Calculated properties

formula, symmetry, theory, remark, mixing energy relative to LiBr and KBr in the Fm-3m structure [meV/atom]
KLiBr2, P4/mmm, r²SCAN, doubtful: the cell and its end members may not have kept one structure, 134.5